DFT results

compound  symmetry  system  theory  remark  result
Ta3NbFe4Co4Ga4  P-43m  +3% biaxial strain in the (111) plane  PBEsol  -  density of states within about 0.4 eV of the Fermi level 0.632 states/eV per atom; spin polarisation near the Fermi level 48.07 %; largest spin moment on one atom 0.606 μB; mean in-plane stress, positive in tension 11.78 GPa
In3Bi2  C2/m  -  LDA  -  density of states within about 0.4 eV of the Fermi level 0.411 states/eV per atom
SrNi2Ge2  Fmmm  -  HSEsol  -  density of states within about 0.4 eV of the Fermi level 0.440 states/eV per atom
TiVMn4  P-3m1  -  HSE03  -  density of states within about 0.4 eV of the Fermi level 0.997 states/eV per atom
In5Al3N4As4  R3m  same cell size and shape as Ga5Al3N4As4  r2SCAN  -  density of states within about 0.4 eV of the Fermi level 0.072 states/eV per atom
Ba2Cu6P3  P-62m  -  r2SCAN+SOC  -  density of states within about 0.4 eV of the Fermi level 0.226 states/eV per atom
TiPtTe4  P-3m1  Sb substituting for Te (next to 3 Ti), 1 in 16  BEEF-vdW  doubtful  density of states within about 0.4 eV of the Fermi level 0.444 states/eV per atom
Ti3Pt4Si4  Immm  -  r2SCAN  -  density of states within about 0.4 eV of the Fermi level 0.470 states/eV per atom; shear modulus (Hill average) 83.42 GPa; Young's modulus (Hill average) 219.8 GPa; Poisson's ratio (Hill average) 0.317; longitudinal speed of sound in a polycrystal 5.494 km/s; transverse speed of sound in a polycrystal 2.841 km/s
Ru5Pt3  Cmm2  neutral vacancy on the Ru sublattice (V_Ru) (next to 5 Pt and 7 Ru), 32-atom supercell  r2SCAN+D3(BJ)-ATM  -  density of states within about 0.4 eV of the Fermi level 1.124 states/eV per atom
SrMgNiPdSi2  P2/m  1 + 1 superlattice  HLE17  -  density of states within about 0.4 eV of the Fermi level 0.434 states/eV per atom
ZrTiNb2N4  P3m1  O-for-N substitution (O_N) (next to 3 Nb and 3 Ti), 1-in-16 replacement  vdW-DF3-opt1  -  density of states within about 0.4 eV of the Fermi level 0.315 states/eV per atom
MgPd2Ga  P6_3/mmc  neutral Pd on the Ga site (Pd_Ga), 32-atom supercell  PBEsol  -  density of states within about 0.4 eV of the Fermi level 0.397 states/eV per atom